{"formula": "K₄PbSi₂Se₆", "sg": "C2, #5", "xc": "r²SCAN+rVV10", "unit cell volume [Å³]": 760.8, "number of atoms in the cell": 26, "volume per atom [Å³]": 29.26}
{"formula": "Na₂AgSb", "sg": "Cmcm, #63", "xc": "r²SCAN", "unit cell volume [Å³]": 419.9, "number of atoms in the cell": 16}
{"formula": "PuPt3", "sg": "Pm-3m", "xc": "r²SCAN", "unit cell volume [Å³]": 70.88, "number of atoms in the cell": 4, "volume per atom [Å³]": 17.72}
{"formula": "Zr₂CN₄", "sg": "P3̄m1, #164", "xc": "r²SCAN", "unit cell volume (Z = 1) [Å³]": 87.95}
{"formula": "VF3", "sg": "C2/m", "xc": "LDA", "unit cell volume [Å³]": 194.1, "number of formula units Z": 4}
{"formula": "Al₃As₂Sb", "sg": "P3m1, #156", "xc": "SCAN", "unit cell volume [Å³]": 149.1, "number of formula units Z": 1}
{"formula": "Ag₅BiTe₆", "sg": "C2/m, #12", "xc": "MACE-MPA-0 (machine-learned potential)", "unit cell volume (24 atoms) [Å³]": 646.5}
{"formula": "CdCl₂", "sg": "R3̄m, #166", "xc": "PBE+D3", "unit cell volume (hexagonal axes, Z = 3) [Å³]": 229.9}
{"formula": "PbZn₃Te₄", "sg": "P4̄3m, #215", "xc": "r²SCAN", "unit cell volume (8 atoms) [Å³]": 264.2, "volume per atom [Å³]": 33.03}
{"formula": "LiInGeSe₄", "sg": "I4̄, #82", "xc": "r²SCAN+rVV10", "unit cell volume [Å³]": 374.5, "number of atoms in the cell": 14}
{"formula": "Al₂Ga₂Sb₃As", "sg": "P3m1, #156", "xc": "PBEsol", "unit cell volume [Å³]": 217.3, "number of atoms in the cell": 8}
{"formula": "Au₄N₃Br₂Cl", "sg": "C2, #5", "xc": "PBE", "unit cell volume (20 atoms) [Å³]": 416.0, "volume per atom [Å³]": 20.80}
{"formula": "C₄H₅NO₄S", "sg": "P1̄, #2", "xc": "MACE-MPA-0+D3(BJ) (machine-learned potential)", "unit cell volume (Z = 2) [Å³]": 321.7}
{"formula": "Ag₂HgSnSe₂S₂", "sg": "C2, #5", "xc": "B1WC", "unit cell volume [Å³]": 406.4, "number of formula units Z": 2}
{"formula": "RbMgH₃", "sg": "R3̄m, #166", "xc": "PBEsol", "unit cell volume (hexagonal axes) [Å³]": 665.1, "number of formula units Z": 9}
{"formula": "Ca₂Co₄B₄ON", "sg": "Cmmm, #65", "xc": "r²SCAN", "unit cell volume [Å³]": 245.6, "number of atoms in the cell": 24}
{"formula": "YPd₂B", "sg": "P6₂22, #180", "xc": "r²SCAN", "unit cell volume (12 atoms) [Å³]": 194.0}
{"formula": "CoCuAl₂", "sg": "P4/mmm, #123", "xc": "PET-OMat-S (machine-learned potential)", "unit cell volume [Å³]": 49.76, "number of atoms in the cell": 4, "volume per atom [Å³]": 12.44}
{"formula": "CSi₃", "sg": "P6̄m2, #187", "xc": "r²SCAN", "unit cell volume (Z = 2) [Å³]": 118.5}
{"formula": "KHg4Bi3", "sg": "P4/mmm", "xc": "WC", "unit cell volume [Å³]": 245.1, "number of formula units Z": 1, "volume per atom [Å³]": 30.63}
{"formula": "SrCu₂PbSb₂", "sg": "P3̄m1, #164", "xc": "LDA", "unit cell volume (Z = 1) [Å³]": 143.0, "volume per atom [Å³]": 23.83}
{"formula": "TlRuH₂Cl₈", "sg": "P1̄, #2", "xc": "r²SCAN+rVV10", "unit cell volume (12 atoms) [Å³]": 272.8}
{"formula": "Zr₄AgZn", "sg": "P4/mmm, #123", "xc": "r²SCAN", "unit cell volume (6 atoms) [Å³]": 124.9, "volume per atom [Å³]": 20.82}
{"formula": "RbLi₃Cl₄", "sg": "Pmmm, #47", "xc": "r²SCAN+rVV10", "unit cell volume [Å³]": 168.4, "number of atoms in the cell": 8, "volume per atom [Å³]": 21.05}
{"formula": "SrAuAg₂", "sg": "R3m, #160", "xc": "LDA", "unit cell volume (hexagonal axes) [Å³]": 276.1, "number of formula units Z": 3, "volume per atom [Å³]": 23.01}
{"formula": "BaTaO₃", "sg": "Pm3̄m, #221", "xc": "SevenNet-0 (machine-learned potential)", "unit cell volume [Å³]": 70.89, "number of atoms in the cell": 5, "volume per atom [Å³]": 14.18}
{"formula": "SrYGaTe₄", "sg": "P1̄, #2", "xc": "r²SCAN", "unit cell volume [Å³]": 1028, "number of atoms in the cell": 28, "volume per atom [Å³]": 36.71}
{"formula": "In₄Se₃", "sg": "Pnnm, #58", "xc": "r²SCAN0", "unit cell volume (28 atoms) [Å³]": 800.0, "volume per atom [Å³]": 28.57}
{"formula": "W₄Ag", "sg": "I4/m, #87", "xc": "EAM (force field)", "unit cell volume [Å³]": 165.2, "number of atoms in the cell": 10}
{"formula": "Mn2Ni4CuAl", "sg": "I4/mmm", "xc": "r²SCAN", "unit cell volume (Z = 2) [Å³]": 188.2, "volume per atom [Å³]": 11.76}
{"formula": "BeZnTe₂", "sg": "Pmn2₁, #31", "xc": "PET-MAD-S 1.6 (machine-learned potential)", "unit cell volume [Å³]": 203.9, "number of atoms in the cell": 8, "volume per atom [Å³]": 25.49}
{"formula": "V3Mo3Sn2", "sg": "R32", "xc": "r²SCAN", "unit cell volume (hexagonal axes) [Å³]": 376.5, "number of atoms in the cell": 24}